Simulation summary

[r²SCAN+U] Mn2P2O7 (dimanganese diphosphate) in P21/c, #14: isochoric heat capacity (50 K) = 30 J/(mol K), isochoric heat capacity (100 K) = 79 J/(mol K), isochoric heat capacity (200 K) = 145 J/(mol K), isochoric heat capacity (298 K) = 184 J/(mol K), isochoric heat capacity (600 K) = 239 J/(mol K), isochoric heat capacity (1000 K) = 260 J/(mol K)